First-principles data

- triclinic C₅H₉N₂NaO₆ (P-1): r2SCAN+rVV10 shear elastic modulus 6.0 GPa, Young's modulus 16.6 GPa, Poisson's ratio ν 0.37, ρ_calc 1.67 g/cm3, modulus of hydrostatic compression 19.4 GPa, universal elastic anisotropy index 3.9
- tetragonal La₄AuIn₃ (P4/mmm): DFT-r2SCAN shear elastic modulus 20.2 GPa, Young's modulus 53.9 GPa, Poisson's ratio ν 0.33, ρ_calc 7.62 g/cm3, modulus of hydrostatic compression 52.9 GPa, universal elastic anisotropy index 2.1
- orthorhombic Sr₂MgS₃ (Pnma): DFT-r2SCAN shear elastic modulus 27.0 GPa, Young's modulus 68.6 GPa, Poisson's ratio ν 0.27, ρ_calc 3.32 g/cm3, modulus of hydrostatic compression 49.5 GPa, universal elastic anisotropy index 0.28
- LiGaGe2N4 (I-4): DFT-r2SCAN shear elastic modulus 103 GPa, Young's modulus 257 GPa
- rhombohedral K₃Na₉BiNb₃O₁₆ (R3m): DFT-r2SCAN shear elastic modulus 17 GPa, Young's modulus 46 GPa
- Hf4AuC3 (P63/mmc): DFT-r2SCAN shear elastic modulus 100 GPa, Young's modulus 257 GPa, Poisson's ratio ν 0.28, ρ_calc 13.6 g/cm3, modulus of hydrostatic compression 193 GPa, universal elastic anisotropy index 0.59
- triclinic AuSeO₃ (P-1): r2SCAN+rVV10 shear elastic modulus 15.2 GPa, Young's modulus 39.3 GPa, Poisson's ratio ν 0.29, ρ_calc 7.07 g/cm3, modulus of hydrostatic compression 26.8 GPa, universal elastic anisotropy index 3.2
- orthorhombic TiVB₃ (Cmcm): DFT-r2SCAN shear elastic modulus 257 GPa, Young's modulus 586 GPa, Poisson's ratio ν 0.14, ρ_calc 5.02 g/cm3, modulus of hydrostatic compression 271 GPa, universal elastic anisotropy index 0.11
- tetragonal MoON (I4₁md): DFT-r2SCAN shear elastic modulus 77 GPa, Young's modulus 205 GPa
- MgGe4V2O12 (P1): r2SCAN+U shear elastic modulus 45.6 GPa, Young's modulus 120 GPa, Poisson's ratio ν 0.32, ρ_calc 4.43 g/cm3, modulus of hydrostatic compression 101 GPa, universal elastic anisotropy index 3.1
- Ba3Rh4Cu2 (C2/m): DFT-r2SCAN shear elastic modulus 23.3 GPa, Young's modulus 62.8 GPa, Poisson's ratio ν 0.35, ρ_calc 7.55 g/cm3, modulus of hydrostatic compression 67.1 GPa, universal elastic anisotropy index 2.2
- trigonal Ba₂MgF₆ (P-3m1): DFT-r2SCAN shear elastic modulus 39.4 GPa, Young's modulus 101 GPa, Poisson's ratio ν 0.29, ρ_calc 5.34 g/cm3, modulus of hydrostatic compression 79.4 GPa, universal elastic anisotropy index 0.15
- Cs2Al2Sb2O7 (P-3m1): DFT-r2SCAN shear elastic modulus 24.4 GPa, Young's modulus 62.1 GPa, Poisson's ratio ν 0.27, ρ_calc 4.41 g/cm3, modulus of hydrostatic compression 37.7 GPa, universal elastic anisotropy index 2.5
- V4BS8 (F-43m): DFT-r2SCAN shear elastic modulus 64 GPa, Young's modulus 156 GPa
- pyroxene-type BiGaO₃: r2SCAN+rVV10 shear elastic modulus 45 GPa, Young's modulus 117 GPa
- hexagonal Sr₅O(AsO₄)₃ (P6₃/m): DFT-r2SCAN shear elastic modulus 33.9 GPa, Young's modulus 88.3 GPa, Poisson's ratio ν 0.30, ρ_calc 4.45 g/cm3, modulus of hydrostatic compression 73.3 GPa, universal elastic anisotropy index 0.13
- Ca3Ga(BO3)3 (R-3): DFT-r2SCAN shear elastic modulus 48 GPa, Young's modulus 124 GPa
- cubic NbMo₃ (Fm-3m): r2SCAN+rVV10 shear elastic modulus 109 GPa, Young's modulus 287 GPa
- triclinic Sr₇CuW₁₆O₄₈ (P1): r2SCAN+U shear elastic modulus 35 GPa, Young's modulus 93 GPa
- hexagonal LaMg₃ (P6₃/mmc): DFT-r2SCAN shear elastic modulus 15.2 GPa, Young's modulus 39.9 GPa, Poisson's ratio ν 0.32, ρ_calc 3.19 g/cm3, modulus of hydrostatic compression 36.4 GPa, universal elastic anisotropy index 0.51
- cubic KMgH₃ (Pm-3m): r2SCAN+rVV10 shear elastic modulus 36 GPa, Young's modulus 82 GPa
- tetragonal TiV₂ (I4/mmm): DFT-PBEsol shear elastic modulus 37 GPa, Young's modulus 104 GPa
- FeCoGe2 (P21): DFT-r2SCAN shear elastic modulus 83 GPa, Young's modulus 209 GPa
- Ti2TaCo3 (P4/mmm): DFT-r2SCAN shear elastic modulus 86.6 GPa, Young's modulus 224 GPa, Poisson's ratio ν 0.29, ρ_calc 9.15 g/cm3, modulus of hydrostatic compression 179 GPa, universal elastic anisotropy index 0.03
- layered perovskite Li₂SrTa₂O₇ (I4/mmm): DFT-r2SCAN shear elastic modulus 86.3 GPa, Young's modulus 209 GPa, Poisson's ratio ν 0.21, ρ_calc 6.75 g/cm3, modulus of hydrostatic compression 96.3 GPa, universal elastic anisotropy index 1.5
- La3Pd3Al8 (Immm): DFT-r2SCAN shear elastic modulus 52.4 GPa, Young's modulus 131 GPa, Poisson's ratio ν 0.25, ρ_calc 5.57 g/cm3, modulus of hydrostatic compression 85.1 GPa, universal elastic anisotropy index 0.28
- orthorhombic MnCrSb₂O₈ (Cmmm): r2SCAN+U shear elastic modulus 95.9 GPa, Young's modulus 248 GPa, Poisson's ratio ν 0.29, ρ_calc 6.00 g/cm3, modulus of hydrostatic compression 190 GPa, universal elastic anisotropy index 1.9
- orthorhombic NbMo (Cmmm): DFT-r2SCAN shear elastic modulus 71.7 GPa, Young's modulus 194 GPa, Poisson's ratio ν 0.36, ρ_calc 9.41 g/cm3, modulus of hydrostatic compression 224 GPa, universal elastic anisotropy index 1.2
- cubic NpMn₂ (Fd-3m): DFT-r2SCAN shear elastic modulus 41.6 GPa, Young's modulus 103 GPa, Poisson's ratio ν 0.24, ρ_calc 11.1 g/cm3, modulus of hydrostatic compression 66.8 GPa, universal elastic anisotropy index 0.20
- rhombohedral CrTiN₂ (R-3m): DFT-r2SCAN shear elastic modulus 193 GPa, Young's modulus 472 GPa
- monoclinic C₁₂H₁₂CaN₂O₈ (P2₁/c): r2SCAN+rVV10 shear elastic modulus 10.6 GPa, Young's modulus 27.4 GPa, Poisson's ratio ν 0.29, ρ_calc 1.75 g/cm3, modulus of hydrostatic compression 20.2 GPa, universal elastic anisotropy index 2.3
- YPd6Cu6 (Immm): DFT-r2SCAN shear elastic modulus 55.5 GPa, Young's modulus 149 GPa, Poisson's ratio ν 0.34, ρ_calc 9.96 g/cm3, modulus of hydrostatic compression 159 GPa, universal elastic anisotropy index 0.15